First-principles data

Task: estimate the HSE06+SOC result for Al0.25Ga0.75N/In0.0625Al0.875Ga0.0625N on GaN(0001) (remark: this method failed a lab check: barrier for holes).
Answer: valence band discontinuity ΔE$_v$ (positive if higher in Al$_{0.25}$Ga$_{0.75}$N) 0.309 eV

Q: What does HSE06+SOC give for the Al$_{0.75}$Ga$_{0.25}$N–In$_{0.0625}$Ga$_{0.9375}$N heterointerface, strained to GaN (0001) (remark: this method failed a lab check: barrier for holes)?
A: The valence band discontinuity ΔE$_v$ (positive if higher in Al$_{0.75}$Ga$_{0.25}$N) is -0.506 eV.

Q: What does HSE06+SOC give for In0.0625Al0.5625Ga0.375As/In0.4375Al0.25Ga0.3125P on GaAs(001)?
A: The valence band discontinuity ΔE$_v$ (positive if higher in In$_{0.0625}$Al$_{0.5625}$Ga$_{0.375}$As) is 0.345 eV, the theoretical bandgap of In$_{0.0625}$Al$_{0.5625}$Ga$_{0.375}$As is 1.915 eV and the theoretical bandgap of In$_{0.4375}$Al$_{0.25}$Ga$_{0.3125}$P is 2.169 eV.

Task: estimate the a dielectric-dependent hybrid+SOC result for the Sr$_{0.5}$Ca$_{0.5}$SnO$_3$–BaTiO$_3$ heterointerface, strained to BaTiO$_3$ (001).
Answer: valence band discontinuity ΔE$_v$ (positive if higher in Sr$_{0.5}$Ca$_{0.5}$SnO$_3$) -1.01 eV, theoretical bandgap of Sr$_{0.5}$Ca$_{0.5}$SnO$_3$ 4.65 eV and theoretical bandgap of BaTiO$_3$ 3.19 eV

Task: estimate the HSE06+SOC result for Al0.625Ga0.375N/Al0.875Ga0.125N on AlN(0001) (remark: this method failed a lab check: barrier for holes).
Answer: valence band discontinuity ΔE$_v$ (positive if higher in Al$_{0.625}$Ga$_{0.375}$N) 0.244 eV

Task: estimate the HSE06+SOC result for the Al$_{0.6875}$Ga$_{0.3125}$N–Al$_{0.4375}$Ga$_{0.5625}$N heterointerface, strained to GaN (0001) (remark: this method failed a lab check: barrier for holes).
Answer: valence band discontinuity ΔE$_v$ (positive if higher in Al$_{0.6875}$Ga$_{0.3125}$N) -0.127 eV

Task: estimate the a dielectric-dependent hybrid+SOC result for SrGeO3/LaAlO3 on LaAlO3(001).
Answer: valence band discontinuity ΔE$_v$ (positive if higher in SrGeO$_3$) -0.058 eV, theoretical bandgap of SrGeO$_3$ 2.620 eV and theoretical bandgap of LaAlO$_3$ 5.680 eV

Q: What does a dielectric-dependent hybrid+SOC give for the KTaO$_3$–SrZrO$_3$ heterointerface, strained to KTaO$_3$ (001)?
A: The valence band discontinuity ΔE$_v$ (positive if higher in KTaO$_3$) is 0.212 eV, the theoretical bandgap of KTaO$_3$ is 3.775 eV and the theoretical bandgap of SrZrO$_3$ is 5.897 eV.

Q: What does HSE06+SOC give for the GaSb–Hg$_{0.4375}$Mg$_{0.5625}$Se heterointerface, strained to GaSb (110)?
A: The valence band discontinuity ΔE$_v$ (positive if higher in GaSb) is 1.52 eV, the theoretical bandgap of GaSb is 0.593 eV and the theoretical bandgap of Hg$_{0.4375}$Mg$_{0.5625}$Se is 1.48 eV.

Task: estimate the HSE06+SOC result for MgS0.3125Se0.5625Te0.125/InP on InP(110).
Answer: valence band discontinuity ΔE$_v$ (positive if higher in MgS$_{0.3125}$Se$_{0.5625}$Te$_{0.125}$) -0.975 eV, theoretical bandgap of MgS$_{0.3125}$Se$_{0.5625}$Te$_{0.125}$ 3.104 eV and theoretical bandgap of InP 1.384 eV

Task: estimate the a dielectric-dependent hybrid+SOC result for the K$_{0.5}$Ag$_{0.5}$SbO$_3$–NaTaO$_3$ heterointerface, strained to SrTiO$_3$ (001).
Answer: valence band discontinuity ΔE$_v$ (positive if higher in K$_{0.5}$Ag$_{0.5}$SbO$_3$) 0.847 eV, theoretical bandgap of K$_{0.5}$Ag$_{0.5}$SbO$_3$ 1.165 eV and theoretical bandgap of NaTaO$_3$ 4.452 eV

Q: What does a dielectric-dependent hybrid+SOC give for the β-Al$_{0.5}$Ga$_{1.5}$O$_3$–β-Al$_{0.25}$In$_{0.5}$Ga$_{1.25}$O$_3$ heterointerface, strained to β-Ga$_2$O$_3$ (010) (remark: this method failed a lab check: barrier for holes)?
A: The valence band discontinuity ΔE$_v$ (positive if higher in β-Al$_{0.5}$Ga$_{1.5}$O$_3$) is -0.081 eV.

Q: What does a dielectric-dependent hybrid+SOC give for the BaTiO$_3$–BaSnO$_3$ heterointerface, strained to SrSnO$_3$ (001)?
A: The valence band discontinuity ΔE$_v$ (positive if higher in BaTiO$_3$) is 0.824 eV, the theoretical bandgap of BaTiO$_3$ is 3.11 eV and the theoretical bandgap of BaSnO$_3$ is 3.46 eV.

Task: estimate the a dielectric-dependent hybrid+SOC result for the La$_{0.5}$Y$_{0.5}$InO$_3$–Sr$_{0.5}$Pb$_{0.5}$HfO$_3$ heterointerface, strained to Sr$_{0.5}$Pb$_{0.5}$HfO$_3$ (001).
Answer: valence band discontinuity ΔE$_v$ (positive if higher in La$_{0.5}$Y$_{0.5}$InO$_3$) -0.574 eV, theoretical bandgap of La$_{0.5}$Y$_{0.5}$InO$_3$ 4.721 eV and theoretical bandgap of Sr$_{0.5}$Pb$_{0.5}$HfO$_3$ 4.271 eV

Task: estimate the HSE06+SOC result for the Zn$_{0.8125}$Mg$_{0.1875}$Te–GaSb heterointerface, strained to GaSb (110).
Answer: valence band discontinuity ΔE$_v$ (positive if higher in Zn$_{0.8125}$Mg$_{0.1875}$Te) -0.898 eV, theoretical bandgap of Zn$_{0.8125}$Mg$_{0.1875}$Te 2.085 eV and theoretical bandgap of GaSb 0.593 eV

Task: estimate the HSE06+SOC result for the In$_{0.125}$Ga$_{0.875}$As–MgS heterointerface, strained to GaAs (110).
Answer: valence band discontinuity ΔE$_v$ (positive if higher in In$_{0.125}$Ga$_{0.875}$As) 2.73 eV, theoretical bandgap of In$_{0.125}$Ga$_{0.875}$As 1.11 eV and theoretical bandgap of MgS 4.53 eV